DFT results

Compound  Space group  Theory  Result
ZnSrGe  P63/mmc, No. 194  r2SCAN  volume of the conventional unit cell 146.7 Å³; number of atoms in the cell 6
Ti4SnSb  P-6m2  r2SCAN  volume of the conventional unit cell (Z = 1) 109.2 Å³